orthorhombic Nb3B3C (Cmcm, No. 63)
functional: DFT (r2SCAN)
formation enthalpy: -0.78 eV per atom

tetragonal Y4FeZn3 intermetallic (P4/mmm, No. 123), neutral zinc-on-yttrium antisite defect (8-fold site), supercell size: 32 atoms, reference: pure elements
functional: DFT (r2SCAN)
remark: doubtful: the run may have ended in a false, metastable or unconverged electronic or spin state
E_f: 0.45 eV

monoclinic Mo3Al8 intermetallic (C2/m, No. 12)
functional: DFT (r2SCAN)
per-atom electron population of the occupied Mo(4d) states: 5.8
occupied Mo 4d band center relative to the Fermi level: -2.20 eV
per-atom electron population of the occupied Al(3p) states: 2.1
occupied Al 3p band center relative to the Fermi level: -3.96 eV

orthorhombic Nd3RuO7 (neodymium ruthenium oxide) (Amm2, No. 38)
functional: DFT (r2SCAN)
single-axis rms displacement u_rms (Nd, 0 K): 0.034 Å
single-axis rms displacement u_rms (Ru, 0 K): 0.031 Å
single-axis rms displacement u_rms (O, 0 K): 0.059 Å

trigonal Ba4Cr2NbS9 (barium chromium niobium sulfide) (P321, No. 150)
functional: r²SCAN shifted to the HSE06 gap
computed onset energy in excess of the band gap Eg: 0.87 eV
α_direct at λ = 589 nm: 0.37 per μm
ideal solar cell efficiency for a 0.5 μm thick absorber with direct absorption only: 14.4 %

monoclinic Sc6SiAs2S3 (C2/m, No. 12)
functional: DFT (r2SCAN)
elastic constant C11: 201 GPa
elastic constant C12: 38.7 GPa
elastic constant C13: 37.7 GPa
elastic constant C22: 173 GPa
elastic constant C23: 69.2 GPa
elastic constant C33: 173 GPa

diamond cubic Si (Fd-3m, No. 227), defect pair of the fluorine interstitial and carbon at a substitutional site
functional: hybrid DFT (HSE06)
pairing energy for (C_Si-F_i)^• formed from C_Si^× + F_i^• (energy released on pairing): 0.42 eV
pairing energy for (C_Si-F_i)′ formed from C_Si^× + F_i′ (energy released on pairing): 0.31 eV

tetragonal SrAu2GaGe (strontium gold gallium germanide) (P4/nmm, No. 129)
functional: DFT (r2SCAN)
mean Bader atomic volume of strontium: 18.7 Å^3
mean Bader atomic volume of gold: 25.9 Å^3
mean Bader atomic volume of gallium: 17.0 Å^3
mean Bader atomic volume of germanium: 19.0 Å^3

monoclinic Co2Sn3 intermetallic (C2/c, No. 15), 119Sn Mössbauer resonance
functional: DFT (r2SCAN)
mean isomer shift δ with respect to CaSnO3 or SnO2: 2.06 mm/s

YIr2P2 (P4/nmm)
functional: DFT (LDA)
remark: doubtful: it includes the strain energy of another functional's geometry
formation enthalpy: -1.07 eV per atom

rhombohedral LaAg8Te6 (lanthanum silver telluride) (R-3, No. 148)
functional: r²SCAN+rVV10
average Bader charge of Ag: 0.12 e
average Bader charge of La: 1.66 e
average Bader charge of Te: -0.44 e

Ca2Pd2Sb (C2/c)
functional: DFT (r2SCAN)
small-sphere absorption in water over the 400–700 nm range: 22 μm²/μm³
small-sphere absorption in water over the 700–1350 nm range: 5.9 μm²/μm³